r2SCAN meta-GGA gives LaPt4Zn6 in P-6m2 a density of states at the Fermi level with spin-orbit coupling of 0.29 per eV per atom and a cohesive energy including spin-orbit coupling of 3.68 eV/atom. r2SCAN meta-GGA predicts that Sc3PtGa2 in P4/mmm has a density of states at the Fermi level with spin-orbit coupling of 0.35 per eV per atom. r2SCAN meta-GGA predicts that orthorhombic Au8Mg2Zn in Immm, orthorhombic has a density of states at the Fermi level with spin-orbit coupling of 0.24 per eV per atom. r2SCAN meta-GGA predicts that PtSi2 in C2/m has a density of states at the Fermi level with spin-orbit coupling of 0.18 per eV per atom and a cohesive energy including spin-orbit coupling of 5.14 eV/atom. r2SCAN meta-GGA gives hexagonal Ga3NiTa2 in P6_3/mmc, hexagonal a density of states at the Fermi level with spin-orbit coupling of 0.34 per eV per atom. r2SCAN meta-GGA gives tetragonal Ga2Pt9Ti in P4/mmm, tetragonal a density of states at the Fermi level with spin-orbit coupling of 0.55 per eV per atom. r2SCAN meta-GGA predicts that tetragonal AuPt2V in P4/mmm, tetragonal has a density of states at the Fermi level with spin-orbit coupling of 0.75 per eV per atom. r2SCAN meta-GGA predicts that tetragonal AuTiV in P4/nmm, tetragonal has a density of states at the Fermi level with spin-orbit coupling of 1.04 per eV per atom. r2SCAN meta-GGA gives monoclinic AuCu in C2/m, monoclinic a density of states at the Fermi level with spin-orbit coupling of 0.26 per eV per atom. r2SCAN meta-GGA predicts that Pd5Pt6Zn in Immm has a density of states at the Fermi level with spin-orbit coupling of 1.41 per eV per atom. r2SCAN meta-GGA gives hexagonal Pb4Th5 in P6_3/mcm, hexagonal a density of states at the Fermi level with spin-orbit coupling of 0.63 per eV per atom. r2SCAN meta-GGA predicts that tetragonal CuIrSi2Y in I-4m2, tetragonal has a density of states at the Fermi level with spin-orbit coupling of 0.49 per eV per atom and a cohesive energy including spin-orbit coupling of 5.56 eV/atom.